DFT results

CsNS2O4F2 (P2_1/c, monoclinic)
functional: r2SCAN
volume of the conventional unit cell: 703.2 Å³
number of atoms in the cell: 40
volume per atom: 17.58 Å³

BaPdZn2 (R3m)
functional: HSE06
volume of the conventional unit cell (hexagonal axes): 300.0 Å³
number of formula units Z: 3

MgNi2Al (Fm-3m, cubic)
functional: PET-OMat-S (machine-learned potential)
volume of the conventional unit cell: 205.5 Å³
number of atoms in the cell: 16

InSe (R3m, rhombohedral)
functional: PBE+D3(BJ)
volume of the conventional unit cell (hexagonal axes, Z = 6): 348.4 Å³

Y5Si4 (P2_1/c, monoclinic)
functional: r2SCAN
volume of the conventional unit cell: 846.7 Å³
number of atoms in the cell: 36

Ni4SbAs3 (Pmmn)
functional: PBEsol
volume of the conventional unit cell: 233.4 Å³
number of formula units Z: 2

V6CN5 (P-3m1, trigonal)
functional: mBEEF
volume of the conventional unit cell (Z = 1): 104.0 Å³
volume per atom: 8.663 Å³

BaSb2 (I41/amd)
functional: MACE-MPA-0 (machine-learned potential)
volume of the conventional unit cell: 403.2 Å³
number of atoms in the cell: 12

BaBr2 (P-3m1)
functional: r2SCAN+rVV10
volume of the conventional unit cell (Z = 1): 123.2 Å³
volume per atom: 41.07 Å³

FeNb2S6 (C2/m, monoclinic)
functional: rVV10
volume of the conventional unit cell: 352.2 Å³
number of atoms in the cell: 18
volume per atom: 19.57 Å³

Ti2VPd9 (P4/mmm, tetragonal)
functional: r2SCAN
volume of the conventional unit cell (Z = 1): 176.8 Å³
volume per atom: 14.73 Å³

Ruddlesden–Popper Ba3Sn2O7
functional: MACE-MPA-0 (machine-learned potential)
volume of the conventional unit cell: 384.7 Å³
number of formula units Z: 2
volume per atom: 16.03 Å³

CaLaZnCu (P3m1, trigonal)
functional: HSE06
volume of the conventional unit cell (Z = 1): 108.6 Å³

Be2SiS4 (I-42m)
functional: r2SCAN
volume of the conventional unit cell (Z = 2): 239.1 Å³

Hf4Nb2O13 (Ima2, orthorhombic)
functional: HSE06
volume of the conventional unit cell (76 atoms): 802.6 Å³

PbZnSSe (P-6m2, hexagonal)
functional: rev-vdW-DF2
volume of the conventional unit cell (8 atoms): 233.7 Å³

Hf3ZrN4 (Cmmm)
functional: PBE
volume of the conventional unit cell (16 atoms): 186.7 Å³
volume per atom: 11.67 Å³

La2Lu4CuAg (I4mm, tetragonal)
functional: r2SCAN+SOC
volume of the conventional unit cell (16 atoms): 439.5 Å³

Al4P2AsSb (R3m, rhombohedral)
functional: GFN1-xTB (tight binding)
volume of the conventional unit cell (hexagonal axes): 533.9 Å³
number of formula units Z: 3
volume per atom: 22.25 Å³

WPt2Cu (Cmmm)
functional: HISS
volume of the conventional unit cell (Z = 2): 113.9 Å³
volume per atom: 14.24 Å³

Pb4H6Cl10Si4 (P-1, triclinic)
functional: rVV10
volume of the conventional unit cell (24 atoms): 604.7 Å³
volume per atom: 25.20 Å³

CuMg2Cl6 (C2/m)
functional: r2SCAN+U+rVV10
volume of the conventional unit cell: 387.7 Å³
number of atoms in the cell: 18

SnSiO4 (P321, trigonal)
functional: HSE06
volume of the conventional unit cell: 464.6 Å³
number of formula units Z: 4

PdGaAl (P4/nmm, tetragonal)
functional: r2SCAN
volume of the conventional unit cell: 103.0 Å³
number of atoms in the cell: 6